Within PBE+U linear response, mean field, rock-salt nickelous oxide (transition: Néel) is found to have a Néel temperature in the mean-field approximation (linear response) of 436 K.
Within r²SCAN linear response, mean field, BaCoOS in Cmcm, No. 63 is found to have a Néel temperature in the mean-field approximation (linear response) of 428 K.
CuMnInTe3 in Cm, No. 8 was studied in r²SCAN linear response, mean field, where its Néel temperature in the mean-field approximation (linear response) equals 103 K.
monoclinic chromous sulfide was studied in r²SCAN linear response, mean field, where its Néel temperature in the mean-field approximation (linear response) equals 640 K.
Within r²SCAN linear response, mean field, KRh(PO4)2 in C2/m, No. 12 is found to have a Néel temperature in the mean-field approximation (linear response) of 127 K.
potassium iron disulfide in C2/c, No. 15 (transition: Néel) was studied in r²SCAN linear response, mean field, where its Néel temperature in the mean-field approximation (linear response) equals 1998 K.
beta-TiCl3 in P63/mcm (transition: Néel) was studied in r²SCAN linear response, mean field, where its Néel temperature in the mean-field approximation (linear response) equals 749 K.
LiTl2FeCl6 in P4/mbm (transition: Néel) was studied in r²SCAN linear response, mean field, where its Néel temperature in the mean-field approximation (linear response) equals 510 K.